{"compound": "BaBi2F12", "space_group": "P-1", "method": "r2SCAN+rVV10", "C44 [GPa]": 19.4, "C55 [GPa]": 17.4, "C66 [GPa]": 21.0, "C14 [GPa]": -3.1, "C15 [GPa]": 4.8, "C16 [GPa]": -5.6}
{"compound": "SrIrSn", "space_group": "C2/m", "method": "r²SCAN", "C11 [GPa]": 70.0, "C12 [GPa]": 52.5, "C13 [GPa]": 30.6, "C22 [GPa]": 110, "C23 [GPa]": 24.6, "C33 [GPa]": 86.6}
{"compound": "Mg7Pd2Ga2", "space_group": "C2/m", "method": "r²SCAN", "reflectivity for light of wavelength 450 nm [%]": 72, "reflectivity for light of wavelength 550 nm [%]": 71, "reflectivity for light of wavelength 633 nm [%]": 71, "reflectivity for light of wavelength 650 nm [%]": 71}
{"compound": "C13H8Cu2N3O4", "space_group": "Cc", "method": "r2SCAN+rVV10", "average Bader volume of Cu [Å³]": 14.0, "average Bader volume of C [Å³]": 10.0, "average Bader volume of O [Å³]": 15.0, "average Bader volume of N [Å³]": 15.6, "average Bader volume of H [Å³]": 5.8}
{"compound": "Zn2GeSiP4", "space_group": "I-4", "method": "r2SCAN + spin-orbit coupling", "intrinsic σ/τ along the a axis at 900 K [×10¹⁸ per Ω m s]": 0.0013, "relaxation-time-normalized electrical conductivity of the undoped crystal parallel to the c axis at 900 K [×10¹⁸ per Ω m s]": 0.0018}
{"compound": "ZnAlAsSe", "space_group": "R3m", "system": "Li on Zn's site", "method": "r2SCAN with HSE06 band edges", "remark": "further charges may be stable", "number of unpaired spins in charge state 0": 1, "number of unpaired spins in charge state -1": 0.00}
{"compound": "LiHgPO4", "space_group": "P-421m", "system": "T/K = 600", "method": "r2SCAN+rVV10", "phononic part of the thermal conductivity [W/(m K)]": 2.2, "isotopically pure lattice thermal conductivity [W/(m K)]": 2.2, "phonon thermal conductivity κph in grains of size 100 nm [W/(m K)]": 1.9, "thermal diffusivity due to phonons [mm²/s]": 0.73, "constant-volume heat capacity [MJ/(m³ K)]": 3.03, "anharmonic linewidth/frequency (heat-capacity-weighted, %)": 6.0}
{"compound": "La3RhGa", "space_group": "C2/m", "method": "r²SCAN", "Vzz(Rh) [×10²¹ V/m²]": -16.5, "(Vxx − Vyy)/Vzz at the Rh site": 0.08, "Vzz(Ga) [×10²¹ V/m²]": -2.96, "(Vxx − Vyy)/Vzz at the Ga site": 0.24, "Ga quadrupolar coupling magnitude [MHz]": 12.2, "highest NQR transition frequency for Ga [MHz]": 6.17}
{"compound": "(0 1 0) Li4ZnTeO6 surface", "space_group": "C2/m", "method": "r²SCAN", "surface IP [eV]": 5.48}
{"compound": "Sr3Al3N5", "space_group": "P-1", "system": "T/K = 300", "method": "r²SCAN", "cubic force at classical thermal amplitudes (% of harmonic)": 14, "percentage contribution of four-phonon processes to the scattering of heat-carrying phonons": 5, "Wigner coherence term as a percentage of total κL": 7}
{"compound": "a-Si0.76N0.24 (ρ = 2.615 g/cm³)", "method": "r2SCAN+rVV10", "remark": "a learned potential made the glass", "κ_min (Cahill-Pohl, 300 K) [W/(m K)]": 1.2, "high-temperature limit of the Cahill-Pohl minimum thermal conductivity [W/(m K)]": 1.6, "P-wave velocity VP [km s⁻¹]": 8.45, "transverse speed of sound [km s⁻¹]": 4.81}
{"compound": "C6H6NO8PrS", "space_group": "P-1", "method": "r2SCAN+rVV10", "nearest-neighbour bond length d(Pr–O) [Å]": 2.41}
{"compound": "CsKSiF6", "space_group": "F-43m", "method": "BLYP", "V/N [Å³ per atom]": 19.4}
{"compound": "NaLuS2", "space_group": "R-3m", "method": "r2SCAN+rVV10", "calculated minimum direct energy gap [eV]": 3.61}
{"compound": "Cs3BiPa2O9", "space_group": "P-3m1", "method": "r²SCAN", "average Bader volume of Cs [Å³]": 27.3, "average Bader volume of Bi [Å³]": 13.4, "average Bader volume of Pa [Å³]": 15.7, "average Bader volume of O [Å³]": 14.0}
{"compound": "AuInBi", "space_group": "P63mc", "method": "PET-OMat-S (machine-learned potential)", "elastic modulus C44 [GPa]": 9.24, "ν (Hill average)": 0.397, "vL (polycrystal) [km s⁻¹]": 2.508, "shear sound speed (polycrystalline) [km s⁻¹]": 1.035, "θD^el [K]": 115.2}
{"compound": "Rh2In3", "space_group": "P-3m1", "method": "r²SCAN", "D_calc [g/cm3]": 9.54, "E_hull (compound itself excluded from the hull) [meV/atom]": 19, "cohesive energy (E_coh) [eV atom⁻¹]": 4.08, "D(EF) [per eV per atom]": 0.64}
{"compound": "EuGe2-type BaSi2", "method": "HSE06", "mean density of states in a window of roughly ±0.2 eV centred on EF [states/eV per atom]": 0.208, "mean Fermi velocity ⟨vF⟩ [10⁵ m/s]": 6.744}
{"compound": "Mn2Pd3Cu", "space_group": "Pmmm", "method": "r²SCAN", "magnetization M [Bohr magnetons per atom]": 0.00}
{"compound": "CsKB2Br8", "space_group": "P-3", "method": "r2SCAN+rVV10", "energy above the hull (EAH) [meV/atom]": 9, "cohesive energy (E_coh) [eV atom⁻¹]": 3.26, "D_calc [g/cm3]": 3.69}
{"compound": "Sr2ScTaO6", "space_group": "Fm-3m", "method": "r²SCAN", "average QTAIM charge of Sr [e]": 1.64, "average QTAIM charge of Sc [e]": 2.10, "average QTAIM charge of Ta [e]": 3.00, "average QTAIM charge of O [e]": -1.40}
{"compound": "Zn3B7O13F", "space_group": "R3c", "system": "T/K = 300", "method": "r²SCAN", "upper cut-off frequency enclosing 50% of the integrated spectral thermal conductivity κ(ω) [cm⁻¹]": 70, "upper cut-off frequency enclosing 90% of the integrated spectral thermal conductivity κ(ω) [cm⁻¹]": 327}
{"compound": "Ni2GaAl", "space_group": "P4/mmm", "method": "r²SCAN", "D_calc [g/cm3]": 7.518, "mean nearest-neighbor separation [Å]": 2.485, "unit-cell parameter a [Å]": 2.891, "⟨dNN⟩ (Ni site, 8-fold coordination) [Å]": 2.486}
{"compound": "La2MgCo2", "space_group": "Immm", "method": "r2SCAN + spin-orbit coupling", "μ_orb of Co (spins ∥ c) [μB]": 0.067}